Computed values

Ta₄C₃ [C2/m] by r²SCAN => DOS(EF) 0.33 per eV per atom